Calculated properties

When an interstitial hydrogen atom in silver indium tungsten oxide (space group P2/c, monoclinic) is calculated with HSE06, the (+1/0) donor level above the valence band is 2.69 eV and the (+1/0) donor level below the conduction band is 0.83 eV. When a scandium vacancy in Sc<sub>3</sub>Ga<sub>5</sub>O<sub>12</sub> (space group Ia-3d, cubic) is calculated with HSE06, the (-1/-3) transition level above the valence band is 1.74 eV and the (-1/-3) transition level below the conduction band is 3.70 eV.